Computed values

| Formula | Space group | Functional | Result |
|---|---|---|---|
| hexagonal InScCO | P6_3mc | r²SCAN | unit cell volume 111.6 Å³; number of formula units Z 2 |
| trigonal niobium nickel selenide (Nb2NiSe6) | P-3m1 | r2SCAN+rVV10 | unit cell volume (9 atoms) 188.8 Å³ |
| rhombohedral Ge5TeSe4 | R3m | r2SCAN+rVV10 | unit cell volume (hexagonal axes) 712.5 Å³; number of formula units Z 3; volume per atom 23.75 Å³ |
| rhombohedral intermetallic SrNiCuGa | R3m | r²SCAN | unit cell volume (hexagonal axes) 240.1 Å³; number of atoms in the cell 12 |
| hexagonal tungsten molybdenum carbide (WMoC2) | P-6 | PBEsol | unit cell volume 130.8 Å³; number of formula units Z 3 |
| trigonal lithium zirconium titanium nitride (Li4ZrTiN4) | P-3m1 | r²SCAN | unit cell volume (10 atoms) 94.40 Å³ |
| rhombohedral cesium radium fluoride (CsRaF3) | R3c | r2SCAN+rVV10 | unit cell volume (hexagonal axes) 765.6 Å³; number of formula units Z 6 |
| monoclinic intermetallic Pb7Sn3 | C2/m | BEEF-vdW | unit cell volume (20 atoms) 638.8 Å³; volume per atom 31.94 Å³ |
| orthorhombic Ni2Sr2Si5Ge | Amm2 | r²SCAN | unit cell volume 346.8 Å³; number of formula units Z 2 |
| orthorhombic zinc cadmium sulfide (ZnCdS2) | Pmc2_1 | PBEsol | unit cell volume 174.5 Å³; number of atoms in the cell 8 |
| tetragonal Al4As3PO16 | I-4 | PBE | unit cell volume 805.1 Å³; number of formula units Z 2 |
| tetragonal Sc4As2PSe | P4/mmm | HSE06 | unit cell volume (8 atoms) 158.7 Å³; volume per atom 19.84 Å³ |
| orthorhombic In2Ba3O4S2 | Amm2 | r2SCAN+rVV10 | unit cell volume 503.4 Å³; number of atoms in the cell 22 |
| rock salt scandium mononitride | - | PBEsol | unit cell volume 89.07 Å³; number of formula units Z 4 |
| cubic cobalt (Co) | Pm-3n | HSE06 | unit cell volume 94.29 Å³; number of atoms in the cell 8; volume per atom 11.79 Å³ |
| chalcopyrite copper aluminum sulfide | - | PBEsol | unit cell volume 288.8 Å³; number of formula units Z 4 |
| hexagonal intermetallic TiNi7 | P-6m2 | MS-B86bl | unit cell volume 87.81 Å³; number of formula units Z 1 |
| rhombohedral holmium oxyfluoride | - | optB86b-vdW | unit cell volume (hexagonal axes) 232.2 Å³; number of atoms in the cell 18 |
| rhombohedral indium (In) | R-3m | WC | unit cell volume (hexagonal axes, 9 atoms) 232.0 Å³ |
| Ca2Ga2Se2S3 | P-3m1 | r²SCAN | unit cell volume 222.0 Å³; number of atoms in the cell 9 |
| trigonal intermetallic IrCu2Zn6 | P-3m1 | r²SCAN | unit cell volume 119.6 Å³; number of formula units Z 1 |
| orthorhombic intermetallic Ti6V6Cr2Cu | Fmmm | PBEsol | unit cell volume (Z = 4) 833.9 Å³ |
| tetragonal manganese hafnium tantalum oxide (MnHfTaO6) | P4_2nm | r2SCAN+U | unit cell volume (Z = 2) 210.1 Å³; volume per atom 11.67 Å³ |
| tetragonal lead platinum oxide (PbPtO4) | I4_1md | HSE06 | unit cell volume (24 atoms) 293.3 Å³; volume per atom 12.22 Å³ |